Calculated properties

Task: estimate the MACE-MPA-0 (machine-learned potential) result for Cd4SeS3 [Amm2, No. 38].
Answer: volume of the conventional unit cell 458.3 Å³, number of formula units Z 2 and volume per atom 28.65 Å³